Calculated properties

1. trigonal K3CaNp2O9 (P-3m1): r2SCAN Np spin moment magnitude (with SOC) 0.46 Bohr magnetons
2. monoclinic La4Ni2Al5 (P2/m): r2SCAN imaginary part of the dielectric constant due to interband transitions at 0.5 eV 94, imaginary part of the dielectric constant due to interband transitions at 0.75 eV 59, imaginary part of the dielectric constant due to interband transitions at 1 eV 40, imaginary part of the dielectric constant due to interband transitions at 1.25 eV 29, imaginary part of the dielectric constant due to interband transitions at 1.5 eV 24, imaginary part of the dielectric constant due to interband transitions at 2 eV 18
3. Y3Rh4Zn (P4/mmm): r2SCAN formation energy -0.74 eV atom⁻¹
4. tetragonal Rb2HfI4Br2 (I4/mmm): r2SCAN+rVV10 effective mass of holes in the a–b plane 0.62 m0, m_h* along c 23 m0
5. CaFe5O7 (P21/m): r2SCAN+U convex hull distance ΔE_hull 18 meV/atom, crystal density 5.12 g/cm3
6. orthorhombic MnRh6In5 (Cmmm): r2SCAN crystal density 10.7 g/cm3
7. hexagonal PuZrB4 (P6/mmm): r2SCAN density of states at the Fermi level 0.30 per eV per atom
8. cubic Ba2BiInO6 (Fm-3m), electrons in the conduction band: HSE06 + spin-orbit coupling maximum S²σ/τ at 300 K 1.6 ×10¹⁰ W/(m K² s), maximum S²σ/τ at 600 K 4.3 ×10¹⁰ W/(m K² s), maximum S²σ/τ at 900 K 7.8 ×10¹⁰ W/(m K² s)
9. tetragonal Rb5AgO2Te (P4/mmm): PBEsol theoretical bandgap 1.30 eV
10. HgCdTe2 (Pmn21), at 300 K: r2SCAN+rVV10 intragrain lattice thermal conductivity along a for a grain size of 100 nm 0.63 W m⁻¹ K⁻¹, lattice thermal conductivity along the b axis within a single 100 nm grain 0.48 W m⁻¹ K⁻¹, c-axis lattice thermal conductivity of a single 100 nm grain 0.51 W m⁻¹ K⁻¹
11. HfPd9Sn2 (P4/mmm): r2SCAN average volume of hafnium atoms by Bader partitioning 12.3 Å^3, average volume of palladium atoms by Bader partitioning 16.4 Å^3, average volume of tin atoms by Bader partitioning 15.7 Å^3
12. rhombohedral Zr2Nb3C4O (R-3m): PBEsol crystal density 7.57 g/cm3, energy relative to competing phases 81 meV/atom, density of states at the Fermi level 0.37 per eV per atom
13. rhombohedral Ba4N12Te (R-3): r2SCAN imaginary part of the dielectric constant due to interband transitions at 3 eV 1.3, imaginary part of the dielectric constant due to interband transitions at 5 eV 2.6
14. trigonal KTlMoCl6 (P-31c): r2SCAN+U+rVV10 net magnetic moment μ 0.00 μB/atom
15. monoclinic strontium pyrovanadate (Sr2V2O7) (C2/m), europium-on-strontium substitution (Eu_Sr): r2SCAN with HSE06 band edges PL FWHM (300 K, hole capture, initial charge 0) 0.49 eV
16. trigonal BaZrWO6 (P-31c), 600 K: r2SCAN ω at 50% κ_ph accumulation 48 1/cm, ω at 90% κ_ph accumulation 222 1/cm
17. Ba2Cu2Cd2S5 (C2/m): r2SCAN √⟨u²⟩ per Cartesian component for Ba at 0 K 0.041 Å, √⟨u²⟩ per Cartesian component for Cu at 0 K 0.056 Å, √⟨u²⟩ per Cartesian component for Cd at 0 K 0.046 Å, √⟨u²⟩ per Cartesian component for S at 0 K 0.055 Å
18. cubic Ba2YVO6 (Fm-3m): r2SCAN theoretical lowest direct bandgap 1.85 eV
19. monoclinic Hf2Se3 (C2/c): r2SCAN density of states at the Fermi level 0.41 per eV per atom
20. cubic La3Au3Bi4 (I-43d), gold self-interstitial (Au_i): r2SCAN+rVV10 with HSE06 band edges (0/+) level relative to the valence band maximum 0.77 eV, (0/+) level's depth below the conduction band minimum 0.00 eV
21. orthorhombic IrRh2Fe3Cu2 (Fmmm): PBEsol volume per atom 12.4 A^3/atom
22. monoclinic BiCoO(PO4) (P21/c), 300 K: r2SCAN+U wavenumber below which modes carry 50% of the heat in a polycrystal with 100 nm grains 48 1/cm, wavenumber below which modes carry 90% of the heat in a polycrystal with 100 nm grains 227 1/cm
23. orthorhombic BaGa4O7 (Pmn21), cadmium-on-gallium substitution (Cd_Ga) (site 1 of 2), 1 out of 16: TM total magnetization of the cell 1.001 Bohr magnetons, maximum local spin moment 0.571 Bohr magnetons
24. monoclinic Ba2Bi2O5 (P21/c), small hole polaron: r2SCAN stabilisation energy of the self-trapped state 0.38 eV, E_t − E_v 1.05 eV, energy cost of the lattice distortion 0.67 eV